Computed values

Formula  Symmetry  System  Functional  Remark  Lowest stable charge state q_min [e]
alpha-CaF2  -  Y_Ca  HSE  the host may rearrange around Y_Ca(-1); shallow levels aren't counted  -1
HfO2  Pca21  Sc on Hf's site  HSE  shallow levels aren't counted  -1
alpha-Al2O3  -  H_i–Cl_O pair  HSE  shallow levels aren't counted  0
cubic ZnTe  F-43m, cubic  Vac_Zn–P_Te pair  HSE  P_Te–v_Zn can rearrange into a lower defect; shallow levels aren't counted  -3
HfZrO4  Pc  Ti on Hf's site next to Y on Zr's site, an ordered alloy  HSE  shallow levels aren't counted  -3
3C-GaP  -  Te_P–Te_P pair  HSE  the host may rearrange around Te_P–Te_P(0); shallow levels aren't counted  0
4H-SiC  P63mc  vacancy of Si next to a vacancy of Si  HSE  v_Si–v_Si(-4) can rearrange into a lower defect; v_Si–v_Si(-4) may not be converged; shallow levels aren't counted  -4
InGaZnO4  P2/m  Ga vacancy, an ordered alloy  HSE  v_Ga can rearrange into a lower defect; shallow levels aren't counted  -3
hexagonal La2O3  P-3m1, trigonal  C_La  HSE  C_La(-5) may not be converged; C_La can rearrange into a lower defect; the host may rearrange around C_La(-5); shallow levels aren't counted  -5
cubic Y2O3  Ia-3, cubic  Vac_Y–Ge_Y pair  HSE  Ge_Y–v_Y(-4) may not be converged; shallow levels aren't counted  -4